Calculated properties

| crystal | symmetry | theory | remark | result |
|---|---|---|---|---|
| tetragonal Fe4CoPd2Ni intermetallic | I4/mmm, tetragonal | EAM (force field) | - | unit cell volume 199.7 Å³; number of atoms in the cell 16 |
| tetragonal Mg2NiCu intermetallic | P4/mmm, tetragonal | PBEsol | - | unit cell volume (4 atoms) 57.32 Å³ |
| Ca6Pt2N | P21/c | r2SCAN | - | unit cell volume (Z = 2) 462.8 Å³; volume per atom 25.71 Å³ |
| tetragonal MnRu3 intermetallic | P4/mmm, tetragonal | PBE | doubtful | unit cell volume (Z = 1) 52.44 Å³ |
| monoclinic MgCd3S2Se2 | Cm, monoclinic | PBEsol | - | unit cell volume 412.1 Å³; number of formula units Z 2 |
| Rb2PtI6 | Fm-3m | BLYP | - | unit cell volume 1572 Å³; number of formula units Z 4 |
| orthorhombic tantalum vanadium nitride TaV3N4 | Pmm2, orthorhombic | PBEsol | - | unit cell volume (8 atoms) 71.98 Å³; volume per atom 8.997 Å³ |
| tetragonal tantalum cobalt silicide TaCoSi | P-42m, tetragonal | r2SCAN+rVV10 | - | unit cell volume (12 atoms) 179.2 Å³ |
| cubic cadmium zinc scandium oxide CdZnSc4O8 | F-43m, cubic | PET-OMAD-S+D3(BJ) (machine-learned potential) | - | unit cell volume 677.1 Å³; number of formula units Z 4; volume per atom 12.09 Å³ |
| tetragonal SrHCl | P4/nmm, tetragonal | LDA | - | unit cell volume (Z = 2) 108.9 Å³; volume per atom 18.15 Å³ |
| HgZn3O4 | P3m1 | PBE | - | unit cell volume 109.4 Å³; number of formula units Z 1; volume per atom 13.67 Å³ |
| rhombohedral bismuth scandium oxide BiScO3 | R3c, rhombohedral | PBEsol | - | unit cell volume (hexagonal axes) 404.2 Å³; number of atoms in the cell 30 |
| cubic cesium calcium cadmium fluoride Cs4CaCd3F12 | Im-3m, cubic | r2SCAN | - | unit cell volume 722.0 Å³; number of atoms in the cell 40 |
| tetragonal barium hafnium nitride BaHfN2 | P4/nmm, tetragonal | PET-OMat-S (machine-learned potential) | - | unit cell volume 146.0 Å³; number of atoms in the cell 8 |
| rhombohedral gallium indium oxide Ga3InO6 | R3, rhombohedral | PBE | - | unit cell volume (hexagonal axes, 30 atoms) 323.8 Å³ |
| rhombohedral Mg15TiSi8O32 | R-3m, rhombohedral | r2SCAN0 | - | unit cell volume (hexagonal axes, Z = 3) 1557 Å³ |
| trigonal Al3N2P | P3m1, trigonal | r2SCAN | - | unit cell volume (Z = 1) 79.60 Å³; volume per atom 13.27 Å³ |
| γ-TeO2 | P212121 | PBEsol | - | unit cell volume 179.3 Å³; number of formula units Z 4 |
| hexagonal barium lithium silicide BaLiSi | P6_3/mmc, hexagonal | rMS-RPBEl | - | unit cell volume (6 atoms) 176.4 Å³; volume per atom 29.40 Å³ |
| 1T-SnSe2 | P-3m1 | rev-vdW-DF2 | - | unit cell volume (Z = 1) 78.81 Å³; volume per atom 26.27 Å³ |
| tetragonal sodium magnesium aluminum sulfide NaMg2AlS4 | I-42m, tetragonal | r2SCAN | - | unit cell volume (Z = 2) 362.9 Å³ |
| rhombohedral Y2CTe | R-3m, rhombohedral | r2SCAN | - | unit cell volume (hexagonal axes, 12 atoms) 268.9 Å³; volume per atom 22.41 Å³ |
| orthorhombic scandium tantalum gallium arsenide ScTaGa2As2 | F222, orthorhombic | LDA | - | unit cell volume 391.5 Å³; number of formula units Z 4; volume per atom 16.31 Å³ |
| trigonal CuInB2C2 | P-3m1, trigonal | PET-OMat-S (machine-learned potential) | - | unit cell volume 63.41 Å³; number of atoms in the cell 6 |
| orthorhombic strontium calcium platinum oxide Sr24Ca7PtO32 | Amm2, orthorhombic | PBE0 | - | unit cell volume (Z = 2) 2093 Å³ |
| hexagonal WReS2Se2 | P-6m2, hexagonal | rev-vdW-DF2 | - | unit cell volume 116.9 Å³; number of atoms in the cell 6 |
| YB2 | Cmcm | N12 | - | unit cell volume 157.5 Å³; number of atoms in the cell 12; volume per atom 13.12 Å³ |
| orthorhombic magnesium manganese phosphide Mg2MnP2 | Fdd2, orthorhombic | r2SCAN | - | unit cell volume (Z = 8) 835.2 Å³ |
| tetragonal Lu7Ni2B4C7 | I4/mmm, tetragonal | r2SCAN | - | unit cell volume (40 atoms) 508.0 Å³ |
| Ga2B4AsSb5 | Pmm2 | MACE-MPA-0 (machine-learned potential) | - | unit cell volume 248.0 Å³; number of atoms in the cell 12 |
| Bi2TiAlO6 | P4/mmm | PBEsol | - | unit cell volume 115.0 Å³; number of atoms in the cell 10 |
| tetragonal ZrAsP | P4/nmm, tetragonal | PBEsol | - | unit cell volume (6 atoms) 103.7 Å³ |